Calculations on Ba$_{12}$MgAg$_{6}$ (space group Im-3) with DFT-r2SCAN yield a distance to the convex hull of 9 meV atom⁻¹, a cohesive energy of 2.45 eV atom⁻¹, an electronic DOS g(E$_{F}$) of 1.00 per eV per atom, a bare electronic specific heat coefficient γ of 44.8 mJ/(mol K²) and a ρ$_{calc}$ of 4.54 g/cc.
With DFT-r2SCAN, we obtain for BaMg2GeSi (space group I4mm) a distance to the convex hull of 3 meV atom⁻¹, a cohesive energy of 3.28 eV atom⁻¹, an electronic DOS g(E$_{F}$) of 0.16 per eV per atom, a bare electronic specific heat coefficient γ of 1.90 mJ/(mol K²) and a ρ$_{calc}$ of 3.92 g/cc.
Calculations on Sr2Mg12Sn7 (space group P-3) with DFT-r2SCAN yield a distance to the convex hull of 15 meV atom⁻¹, a cohesive energy of 2.60 eV atom⁻¹, an electronic DOS g(E$_{F}$) of 0.12 per eV per atom, a bare electronic specific heat coefficient γ of 5.9 mJ/(mol K²), a ρ$_{calc}$ of 3.98 g/cc and a formation enthalpy with spin-orbit coupling of -0.363 eV atom⁻¹.
With r2SCAN+rVV10, harmonic, we obtain for ZnTi$_{4}$Se$_{8}$I (space group R3m) a r2SCAN ratio of the top to the bottom of the first phonon gap (1 if gapless) of 1, a zero-point energy (ZPE) calculated with r2SCAN of 27.9 meV atom⁻¹ and an entropy of lattice vibrations at 298 K at the r2SCAN level of 536 J/(mol K).
With r2SCAN+U, we obtain for Na$_{2}$CaVO(PO$_{4}$)$_{2}$ (space group Pnma) a C$_{v}$(50 K) of 33 J/(mol K), a C$_{v}$(100 K) of 110 J/(mol K), a C$_{v}$(200 K) of 206 J/(mol K), a C$_{v}$(298 K) of 258 J/(mol K), a C$_{v}$(600 K) of 330 J/(mol K) and a C$_{v}$(1000 K) of 356 J/(mol K).
With r2SCAN+rVV10, we obtain for Ag$_{2}$AlGeSe$_{4}$ (space group I-4) a distance to the convex hull of 100 meV atom⁻¹, a cohesive energy of 3.49 eV atom⁻¹, an electronic DOS g(E$_{F}$) of 0.36 per eV per atom, a bare electronic specific heat coefficient γ of 6.72 mJ/(mol K²) and a ρ$_{calc}$ of 5.15 g/cc.
Calculations on YMg$_{4}$Ag$_{5}$ (space group P4/mmm) with DFT-r2SCAN yield a distance to the convex hull of 25 meV atom⁻¹, a cohesive energy of 2.75 eV atom⁻¹, an electronic DOS g(E$_{F}$) of 0.36 per eV per atom, a bare electronic specific heat coefficient γ of 8.5 mJ/(mol K²) and a ρ$_{calc}$ of 6.27 g/cc.
With r2SCAN+rVV10, we obtain for LiCaBi (space group Pnma) a C$_{v}$(50 K) of 26.1 J/(mol K), a C$_{v}$(100 K) of 46.5 J/(mol K), a C$_{v}$(200 K) of 63.9 J/(mol K), a C$_{v}$(298 K) of 69.3 J/(mol K), a C$_{v}$(600 K) of 73.5 J/(mol K) and a C$_{v}$(1000 K) of 74.4 J/(mol K).
Calculations on TiGe (space group Pnma) (using the ZrGe cell parameters) with PBEsol+DMFT yield a linear specific heat coefficient γ of 1.332 mJ/(mol K²).
Calculations on CaCuSi (space group Imm2) with DFT-r2SCAN yield a distance to the convex hull of 2 meV atom⁻¹, a cohesive energy of 3.98 eV atom⁻¹, an electronic DOS g(E$_{F}$) of 0.33 per eV per atom, a bare electronic specific heat coefficient γ of 2.34 mJ/(mol K²) and a ρ$_{calc}$ of 4.00 g/cc.
Calculations on YAu$_{2}$Al$_{2}$ (space group P4/nmm) with DFT-r2SCAN yield a distance to the convex hull of 0.0 meV atom⁻¹, a cohesive energy of 4.42 eV atom⁻¹, an electronic DOS g(E$_{F}$) of 0.40 per eV per atom, a bare electronic specific heat coefficient γ of 4.70 mJ/(mol K²), a ρ$_{calc}$ of 9.16 g/cc and a formation enthalpy with spin-orbit coupling of -0.820 eV atom⁻¹.
Calculations on Fe$_{72}$Al$_{5}$B$_{23}$ amorphous alloy with DFT-r2SCAN (remark: a learned potential made the glass) yield a phonon entropy S$_{ph}$ (T = 300 K) of 2.84 k_B per atom and a zero-point vibrational energy (ZPVE) of 52.1 meV atom⁻¹.